Task: estimate the HSE06 hybrid DFT result for O vacancy in amorphous ZrO2 (remark: this method missed its lab check; a learned potential made the glass).
Answer: spread (1σ) across sites of the vertical defect level above E_v for charge +1 to +2 0.23 eV, spread (1σ) across sites of the vertical defect level above E_v for charge 0 to +1 0.40 eV and spread (1σ) across sites of the vertical defect level above E_v for charge -1 to 0 0.22 eV

Task: estimate the GGA-PBEsol result for Ni3ZnAl2 (P4/mmm).
Answer: volume 11.6 Å3/atom

Task: estimate the r2SCAN meta-GGA result for Ca2MgCu4Ga3 (P-4m2).
Answer: elastic tensor component C11 98.9 GPa, elastic tensor component C12 49.0 GPa, elastic tensor component C13 62.5 GPa, elastic tensor component C33 97.5 GPa, elastic tensor component C44 24.7 GPa and elastic tensor component C66 27.4 GPa

Task: estimate the r2SCAN with HSE06 band edges result for C on O's site in LiPrO2 (P21/c) (site 4e at 0.41 0.24 0.98) (remark: further charges may be stable).
Answer: PL FWHM (300 K, hole capture, initial charge 0) 0.68 eV

Q: What does r2SCAN meta-GGA give for Hf3Zr3GaSb2 (P-62m)?
A: The G-modulus is 67.3 GPa, the E is 171 GPa, the Poisson coefficient is 0.27, the mass density is 9.62 g/cm^3, the inverse volume compressibility is 122 GPa and the elastic anisotropy (universal index) is 0.16.

Q: What does r2SCAN meta-GGA give for YCuGa5 (P4/mmm)?
A: The lowest zone-centre optic mode frequency (negative when imaginary) is 61.68 1/cm.

Task: estimate the r2SCAN+U result for RaCe2Mn2O7 (I4/mmm).
Answer: average QTAIM charge of Ra 1.60 e, average QTAIM charge of Ce 2.15 e, average QTAIM charge of Mn 1.73 e and average QTAIM charge of O -1.34 e

Task: estimate the r2SCAN+rVV10 result for K6Na3AlSb4 (P63/mmc).
Answer: energy separation between the two highest valence bands 0.00 eV

Q: What does r2SCAN shifted to the HSE06 gap give for LiCoN (Pnma)?
A: The calculated offset of the absorption onset above the band gap is 0.12 eV, the direct optical absorption onset E_onset at 10 μm⁻¹ is 1.27 eV, the absorption coefficient at 589 nm from direct transitions is 72 per μm and the ideal PCE at 0.5 μm absorber thickness (direct transitions only) is 28.9 %.

Task: estimate the r2SCAN+rVV10 result for Ca3Pa2MgAs6 (C2/m).
Answer: E_hull 34 meV atom⁻¹, E_coh 4.66 eV per atom, mass density 5.84 g/cm^3 and formation energy per atom including spin-orbit coupling -1.297 eV per atom

Task: estimate the r2SCAN meta-GGA result for LiIr(SO4)2 (C2/m).
Answer: E_hull 6 meV atom⁻¹, E_coh 4.49 eV per atom, mass density 4.86 g/cm^3 and formation energy per atom including spin-orbit coupling -1.391 eV per atom

Task: estimate the r2SCAN meta-GGA result for RuIr6Ga (P4/mmm).
Answer: average QTAIM charge of Ru 0.45 e, average QTAIM charge of Ir -0.23 e and average QTAIM charge of Ga 0.93 e

Task: estimate the PBEsol+DMFT result for CaCuO2 (P4/mmm) (-0.8% biaxial strain in the (110) plane).
Answer: largest long-lived d-shell local moment in the paramagnetic state 0.234 Bohr magnetons, largest unscreened (instantaneous) d-shell local moment 0.791 Bohr magnetons and mass enhancement factor 2.069

Task: estimate the r2SCAN+U result for double perovskite La2NiTiO6.
Answer: square root of the per-axis mean-square displacement (MSD) of La at 0 K 0.034 Å, square root of the per-axis mean-square displacement (MSD) of Ni at 0 K 0.038 Å, square root of the per-axis mean-square displacement (MSD) of Ti at 0 K 0.037 Å and square root of the per-axis mean-square displacement (MSD) of O at 0 K 0.057 Å

Q: What does r2SCAN+rVV10 give for CsBiMgSe3 (P21/m)?
A: The enthalpy of formation is -1.09 eV per atom.

Task: estimate the r2SCAN meta-GGA result for VMnRuIr (F-43m).
Answer: G-modulus 114 GPa, E 296 GPa, Poisson coefficient 0.30, mass density 12.1 g/cm^3, inverse volume compressibility 246 GPa and elastic anisotropy (universal index) 0.27

Q: What does GGA-PBEsol give for SnHfSi2O8 (Cmm2)?
A: The incompressibility is 233 GPa.

Task: estimate the r2SCAN meta-GGA result for Nb3Mo13 (Pm-3m).
Answer: ⟨V_Bader⟩(Nb) 14.3 Å3 and ⟨V_Bader⟩(Mo) 16.4 Å3

Task: estimate the r2SCAN meta-GGA result for Ta2Pd (P4/nmm).
Answer: D(E_F) 0.80 per eV per atom

Q: What does r2SCAN+rVV10 give for Na2CaPuSe4 (P2/m)?
A: The effective mass of electrons is 31.00 m₀.

Task: estimate the r2SCAN+SOC result for trigonal tellurium (P3121).
Answer: valence-band spin splitting 160 meV and spin splitting Δ_CB 7 meV

Q: What does r2SCAN with HSE06 band edges give for crystalline Al3Ta/amorphous HfO2, with 4.5 interfacial O atoms per nm² (remark: a learned potential made the glass; doubtful)?
A: The φ_Bp is 4.259 eV.

Q: What does r2SCAN meta-GGA give for MgHf2Ni9 (P4/mmm)?
A: The slope of ln(magnetic moment) vs. ln(volume) is 1.06 and the inverse volume compressibility is 180 GPa.

Task: estimate the r2SCAN with hybrid band edges result for amorphous Nb0.9Si0.1O2.45/1L-MoS2 (remark: a learned potential made the glass; this method failed its lab check).
Answer: electron injection barrier 0.365 eV and hole injection barrier 2.767 eV

Q: What does r2SCAN meta-GGA give for LaPtAs (I41md) (remark: doubtful)?
A: The lowest zone-centre optic mode frequency (negative when imaginary) is 37.08 1/cm.

Task: estimate the r2SCAN+D3(BJ) result for AgPS4 (P-1).
Answer: length of lattice vector a 5.810 Å, lattice parameter b 6.904 Å and c-axis lattice parameter 7.743 Å

Q: What does r2SCAN meta-GGA give for YFe2Ge2 (I4/mmm)?
A: The real part of the relative permittivity at 633 nm is -0.93 and the imaginary part of the relative permittivity at 633 nm is 16.

Task: estimate the r2SCAN+rVV10 shifted to the HSE06 gap result for C12H15N3S2 (Cc).
Answer: direct optical absorption onset E_onset at 1 μm⁻¹ 3.85 eV, calculated offset of the absorption onset above the band gap 0.01 eV, direct optical absorption onset E_onset at 10 μm⁻¹ 3.85 eV, absorption coefficient at 589 nm from direct transitions 0.00 per μm and ideal PCE at 0.5 μm absorber thickness (direct transitions only) 0.2 %

Task: estimate the r2SCAN+rVV10 with HSE06 band edges result for the orthorhombic CaPtO3(110)/cubic Dy2O3(110) heterojunction (remark: 4f levels left out).
Answer: barrier height for holes going from the film to the substrate 0.94 eV and barrier height for electrons going from the substrate to the film -1.44 eV

Q: What does PET-OMAD-S+D3(BJ) (machine-learned potential) give for ordered Sc0.25Ga0.25Al0.5N (R3m)?
A: The lowest zone-centre optic mode frequency (negative when imaginary) is 84.23 1/cm.

Task: estimate the DFT-LDA result for BaPtZn2Si (I4mm).
Answer: volume 19.3 Å3/atom

Q: What does r2SCAN meta-GGA give for chromium-site vanadium in TiCr2 (Fd-3m) (1 out of 16)?
A: The length of lattice vector a is 6.838 Å, the average distance from the dopant site to its 6 nearest neighbors is 2.444 Å and the ΔV_atom/V_atom is 0.661 %.